1. Cd$_4$Se$_3$Te (space group P$\bar{4}$3m): PBEsol conventional cell volume (8 atoms) 237.5 Å³